SrFe2I8 [C2/m, #12] by r2SCAN+U+rVV10 shifted to the HSE06 gap → calculated absorption onset energy minus bandgap 0.05 eV, photon energy hν at the 10 per micron onset of direct absorption 2.36 eV, α at 589 nm (direct transitions only) 0.00 per μm, η_max of an ideal 0.5 μm thick solar cell (direct transitions only) 18.4 %
AgPdO2 [C2/m] by r2SCAN shifted to the HSE06 gap → calculated absorption onset energy minus bandgap 0.75 eV, photon energy hν at the 10 per micron onset of direct absorption 2.44 eV, α at 589 nm (direct transitions only) 0.79 per μm, η_max of an ideal 0.5 μm thick solar cell (direct transitions only) 12.1 %
MgRhF6 [R-3] by r2SCAN shifted to the HSE06 gap → calculated absorption onset energy minus bandgap 0.13 eV, photon energy hν at the 10 per micron onset of direct absorption 2.32 eV, α at 589 nm (direct transitions only) 0.00 per μm, η_max of an ideal 0.5 μm thick solar cell (direct transitions only) 7.1 %
SrMg5Bi4 [P-3m1, #164] by r2SCAN+rVV10 shifted to the HSE06 gap → calculated absorption onset energy minus bandgap 0.32 eV, photon energy hν at the 10 per micron onset of direct absorption 1.81 eV, α at 589 nm (direct transitions only) 16 per μm, η_max of an ideal 0.5 μm thick solar cell (direct transitions only) 14.8 %
Rb2MoSe4 [Pnma, #62] by r2SCAN+rVV10 shifted to the HSE06 gap → calculated absorption onset energy minus bandgap 0.21 eV, photon energy hν at the 10 per micron onset of direct absorption 2.03 eV, α at 589 nm (direct transitions only) 16 per μm, η_max of an ideal 0.5 μm thick solar cell (direct transitions only) 24.6 %
AgZnF6 [R-3] by r2SCAN shifted to the HSE06 gap → calculated absorption onset energy minus bandgap 0.13 eV, photon energy hν at the 10 per micron onset of direct absorption 1.73 eV, α at 589 nm (direct transitions only) 18 per μm, η_max of an ideal 0.5 μm thick solar cell (direct transitions only) 26.7 %
CaNi2O4 [C2/c] by r2SCAN+U shifted to the HSE06 gap → calculated absorption onset energy minus bandgap 0.24 eV, photon energy hν at the 10 per micron onset of direct absorption 3.05 eV, α at 589 nm (direct transitions only) 0.00 per μm, η_max of an ideal 0.5 μm thick solar cell (direct transitions only) 8.3 %
Li3Sc2TiS6 [C2/m, #12] by r2SCAN shifted to the HSE06 gap → calculated absorption onset energy minus bandgap 0.11 eV, photon energy hν at the 10 per micron onset of direct absorption 2.78 eV, α at 589 nm (direct transitions only) 3.4 per μm, η_max of an ideal 0.5 μm thick solar cell (direct transitions only) 21.8 %
NaCaTiCl6 [C2/c, #15] by r2SCAN+U+rVV10 shifted to the HSE06 gap → calculated absorption onset energy minus bandgap 0.17 eV, photon energy hν at the 10 per micron onset of direct absorption 4.55 eV, α at 589 nm (direct transitions only) 0.00 per μm, η_max of an ideal 0.5 μm thick solar cell (direct transitions only) 1.9 %
MgPtAu2O4 [P2/m] by r2SCAN shifted to the HSE06 gap → calculated absorption onset energy minus bandgap 0.74 eV, photon energy hν at the 10 per micron onset of direct absorption 1.64 eV, α at 589 nm (direct transitions only) 18 per μm, η_max of an ideal 0.5 μm thick solar cell (direct transitions only) 12.2 %
Cs3Tb2YTe6 [C2/m, #12] by r2SCAN+rVV10 shifted to the HSE06 gap (remark: 4f levels left out) → calculated absorption onset energy minus bandgap 0.90 eV, photon energy hν at the 10 per micron onset of direct absorption 2.88 eV, α at 589 nm (direct transitions only) 0.00 per μm, η_max of an ideal 0.5 μm thick solar cell (direct transitions only) 4.5 %
MoO2 [R3m] by r2SCAN+U+rVV10 shifted to the HSE06 gap → calculated absorption onset energy minus bandgap 1.12 eV, photon energy hν at the 10 per micron onset of direct absorption 2.54 eV, α at 589 nm (direct transitions only) 0.00 per μm, η_max of an ideal 0.5 μm thick solar cell (direct transitions only) 7.1 %
Fr3RbTe2 [P-4m2] by r2SCAN+rVV10 shifted to the HSE06 gap → calculated absorption onset energy minus bandgap 0.58 eV, photon energy hν at the 10 per micron onset of direct absorption 3.31 eV, α at 589 nm (direct transitions only) 0.00 per μm, η_max of an ideal 0.5 μm thick solar cell (direct transitions only) 6.9 %
BeSnAsP [I212121, #24] by r2SCAN shifted to the HSE06 gap → calculated absorption onset energy minus bandgap 0.78 eV, photon energy hν at the 10 per micron onset of direct absorption 2.60 eV, α at 589 nm (direct transitions only) 0.72 per μm, η_max of an ideal 0.5 μm thick solar cell (direct transitions only) 12.7 %
Y3NS3 [Pnma, #62] by r2SCAN shifted to the HSE06 gap → calculated absorption onset energy minus bandgap 0.51 eV, photon energy hν at the 10 per micron onset of direct absorption 3.53 eV, α at 589 nm (direct transitions only) 0.00 per μm, η_max of an ideal 0.5 μm thick solar cell (direct transitions only) 6.0 %
Cs3Pr2TbTe6 [C2/m, #12] by r2SCAN+rVV10 shifted to the HSE06 gap (remark: 4f levels left out) → calculated absorption onset energy minus bandgap 0.73 eV, photon energy hν at the 10 per micron onset of direct absorption 2.72 eV, α at 589 nm (direct transitions only) 0.00 per μm, η_max of an ideal 0.5 μm thick solar cell (direct transitions only) 7.2 %